As measured, Ir (Fm-3m) has a Sommerfeld coefficient of 3.19 mJ/(mol K²) (A1). PBEsol with spin–orbit coupling gives iridium a London penetration depth of 23 nm, a coherence length of 2100 nm, a Sommerfeld coefficient with phonon enhancement of 3.0 mJ/(K² mol of formula units), a states of both spins at Fermi level of 0.89 per eV per atom, a plasma energy of 10.1 eV and a root mean square Fermi speed of 0.78 ×10⁶ m/s.
Experimentally, Th (Fm-3m) has a Sommerfeld coefficient of 4.4 mJ/(mol K²). PBEsol with spin–orbit coupling predicts that Th [Fm-3m] has a London penetration depth of 36 nm, a coherence length of 1000 nm, a Sommerfeld coefficient with phonon enhancement of 4.3 mJ/(K² mol of formula units), a states of both spins at Fermi level of 1.23 per eV per atom, a plasma energy of 6.7 eV and a root mean square Fermi speed of 0.64 ×10⁶ m/s.